Calculated properties

YBiIn2S6 (Pmn21); r2SCAN+rVV10; unit cell volume 465.2 Å³; number of formula units Z 2
HfSeH2 (R3m, rhombohedral); PBEsol; conventional cell volume (hexagonal axes, 12 atoms) 139.3 Å³
Co2AuZn3 (Cmmm, orthorhombic); r2SCAN; unit cell volume (12 atoms) 160.6 Å³
Na2CN2 (C2/m, monoclinic); PET-OMat-S+D3(BJ) (machine-learned potential); cell volume 127.1 Å³; number of atoms in the cell 10